According to rVV10, C3H9ClSi in P21/m has a volume of the unit cell of 298.2 Å³ and a number of atoms in the cell of 28.
At the r2SCAN+rVV10 level, triclinic C22H38N2O6S2 in P-1, no. 2 shows a conventional cell volume (70 atoms) of 593.6 Å³ and a volume per atom of 8.480 Å³.
At the DFT (r2SCAN) level, orthorhombic LaIrPt in Imma, no. 74 shows a volume of the unit cell of 232.8 Å³ and a number of formula units Z of 4.
At the hybrid DFT (HSE06) level, orthorhombic MgZn2O3 in Cmc2_1, no. 36 shows a unit cell volume (24 atoms) of 285.4 Å³ and a volume per atom of 11.89 Å³.
According to B3LYP, hexagonal elemental thallium in P6_3/mmc, no. 194 has a unit cell volume (2 atoms) of 66.68 Å³.
At the PET-OMat-S (machine-learned potential) level, hexagonal HfNiAl in P-62m, no. 189 shows a unit cell volume (Z = 3) of 140.6 Å³ and a volume per atom of 15.62 Å³.
At the HSEsol level, indium monoarsenide shows a cell volume (8 atoms) of 221.0 Å³.
At the DFT (PBEsol) level, orthorhombic ZrRu3N4 in Cmmm, no. 65 shows a unit-cell volume of 160.3 Å³, a number of formula units Z of 2 and a volume per atom of 10.02 Å³.
According to DFT (LDA), monoclinic RbKGe2H6 in Pm, no. 6 has a cell volume V of 154.3 Å³, a number of atoms in the cell of 10 and a volume per atom of 15.43 Å³.
At the vdW-DF-cx level, Cd4HgSeTe4 in Imm2 shows a conventional cell volume (20 atoms) of 661.4 Å³.
At the PET-MAD-S 1.6 (machine-learned potential) level, tetragonal Ba3ZnP2S in P4/mmm, no. 123 shows a unit-cell volume of 233.7 Å³ and a number of formula units Z of 1.
According to r2SCAN+rVV10, C7H7N3O2 in Pc has a volume of the conventional unit cell of 344.3 Å³ and a number of atoms in the cell of 38.
According to r2SCAN+D3, orthorhombic Cu3PSe3S in Pmn2_1, no. 31 has a cell volume V (Z = 2) of 306.1 Å³.
According to r2SCAN+rVV10, AcPtBi in F-43m has a cell volume V of 356.0 Å³ and a number of atoms in the cell of 12.
At the PET-OMat-S (machine-learned potential) level, La2FeCoSi2 in P-4m2 shows a cell volume (6 atoms) of 119.3 Å³ and a volume per atom of 19.88 Å³.
At the PET-OMat-S (machine-learned potential) level, orthorhombic CrVS4 in Cmmm, no. 65 shows a unit-cell volume of 212.3 Å³ and a number of formula units Z of 2.
At the DFT (PBEsol) level, orthorhombic Zr3Co3Zn2Hg in Amm2, no. 38 shows a volume of the conventional unit cell of 279.8 Å³ and a number of formula units Z of 2.
According to DFT (r2SCAN), rhombohedral Ca2LaTaO6 in R-3, no. 148 has a conventional cell volume (hexagonal axes) of 433.5 Å³, a number of formula units Z of 3 and a volume per atom of 14.45 Å³.
At the r2SCAN+D4 level, 1T-platinum disulphide shows a volume of the unit cell (3 atoms) of 56.82 Å³.
According to DFT (r2SCAN), cubic MgPd6In in Fm-3m, no. 225 has a unit cell volume of 499.5 Å³, a number of formula units Z of 4 and a volume per atom of 15.61 Å³.
According to DFT (r2SCAN), hexagonal BaAgBi in P6_3/mmc, no. 194 has a conventional cell volume (Z = 2) of 201.8 Å³.
At the DFT (PBEsol) level, cubic LiTCB in P-43m, no. 215 shows a volume of the conventional unit cell of 166.2 Å³ and a number of atoms in the cell of 10.
According to r2SCAN+rVV10, rhombohedral CaPdCl6 in R3, no. 146 has a unit cell volume (hexagonal axes, 24 atoms) of 605.0 Å³.
At the DFT (r2SCAN) level, monoclinic La2MgPdO6 in P2_1/c, no. 14 shows a unit-cell volume of 246.4 Å³ and a number of formula units Z of 2.